Simulation summary

According to r2SCAN + SOC, hole carriers in Y3SbO7 in Cmcm, orthorhombic has a highest power factor over relaxation time (300 K) of 6.6 ×10¹⁰ W/(m K² s), a highest power factor over relaxation time (600 K) of 16 ×10¹⁰ W/(m K² s) and a highest power factor over relaxation time (900 K) of 22 ×10¹⁰ W/(m K² s).